| formula | symmetry | functional | result |
|---|---|---|---|
| LaYCo | P2$_1$/m | r²SCAN | electric field gradient V$_{zz}$ at Co -6.50 ×10²¹ V/m²; EFG asymmetry (Co) 0.42; abs(C$_Q$) for Co 66.0 MHz; frequency of the uppermost Co NQR line 13.9 MHz |
| In6PoO12 | R-3 | r²SCAN | electric field gradient V$_{zz}$ at In -11.8 ×10²¹ V/m²; EFG asymmetry (In) 0.49; abs(C$_Q$) for In 221 MHz; frequency of the uppermost In NQR line 36.0 MHz; electric field gradient V$_{zz}$ at Po 4.78 ×10²¹ V/m²; EFG asymmetry (Po) 0.00 |
| Mn$_3$FeRh$_{12}$ | P4/mmm | r²SCAN | electric field gradient V$_{zz}$ at Fe -1.04 ×10²¹ V/m²; EFG asymmetry (Fe) 0.00 |
| Tl$_4$GeS$_4$ | Cc | r2SCAN+rVV10 | electric field gradient V$_{zz}$ at Ge -0.78 ×10²¹ V/m²; EFG asymmetry (Ge) 0.89; abs(C$_Q$) for Ge 3.69 MHz; frequency of the uppermost Ge NQR line 0.573 MHz |
| Sc$_2$Ir$_3$Zn | P$\bar{3}$m1 | r²SCAN | electric field gradient V$_{zz}$ at Sc 0.71 ×10²¹ V/m²; EFG asymmetry (Sc) 0.00; abs(C$_Q$) for Sc 3.77 MHz; frequency of the uppermost Sc NQR line 0.808 MHz; electric field gradient V$_{zz}$ at Zn -0.92 ×10²¹ V/m²; EFG asymmetry (Zn) 0.00 |
| Ba$_5$Ga$_2$Al$_3$Sn | P$\bar{6}$m2 | r²SCAN | electric field gradient V$_{zz}$ at Ga -2.39 ×10²¹ V/m²; EFG asymmetry (Ga) 0.00; abs(C$_Q$) for Ga 9.88 MHz; frequency of the uppermost Ga NQR line 4.94 MHz; electric field gradient V$_{zz}$ at Al -1.10 ×10²¹ V/m²; EFG asymmetry (Al) 0.58 |
| Ta$_{14}$W | P4$_2$/mnm | r²SCAN | electric field gradient V$_{zz}$ at W 12.5 ×10²¹ V/m²; EFG asymmetry (W) 0.37 |
| C$_{10}$H$_7$Br$_2$NO$_3$S | P$\bar{1}$ | r2SCAN+rVV10 | electric field gradient V$_{zz}$ at N -6.55 ×10²¹ V/m²; EFG asymmetry (N) 0.04; abs(C$_Q$) for N 3.24 MHz; frequency of the uppermost N NQR line 2.46 MHz; electric field gradient V$_{zz}$ at S 18.3 ×10²¹ V/m²; EFG asymmetry (S) 0.50 |
| Sc4In2O | I4/mmm | r²SCAN | electric field gradient V$_{zz}$ at In -2.42 ×10²¹ V/m²; EFG asymmetry (In) 0.00; abs(C$_Q$) for In 45.1 MHz; frequency of the uppermost In NQR line 7.51 MHz; electric field gradient V$_{zz}$ at O 2.91 ×10²¹ V/m²; EFG asymmetry (O) 0.00 |
| Ir$_2$PdGa$_3$ | P4/mmm | r²SCAN | electric field gradient V$_{zz}$ at Pd 3.76 ×10²¹ V/m²; EFG asymmetry (Pd) 0.00; abs(C$_Q$) for Pd 59.9 MHz; frequency of the uppermost Pd NQR line 18.0 MHz |
| Nb$_2$RhZn | Pmmm | r²SCAN | electric field gradient V$_{zz}$ at Nb -3.43 ×10²¹ V/m²; EFG asymmetry (Nb) 0.67; abs(C$_Q$) for Nb 26.5 MHz; frequency of the uppermost Nb NQR line 4.25 MHz; electric field gradient V$_{zz}$ at Rh -1.78 ×10²¹ V/m²; EFG asymmetry (Rh) 0.80 |
| LaCe$_2$PbSn$_6$ | Cmmm | r²SCAN | electric field gradient V$_{zz}$ at La 2.39 ×10²¹ V/m²; EFG asymmetry (La) 0.84; abs(C$_Q$) for La 11.9 MHz; frequency of the uppermost La NQR line 2.35 MHz; electric field gradient V$_{zz}$ at Pb 44.5 ×10²¹ V/m²; EFG asymmetry (Pb) 0.01 |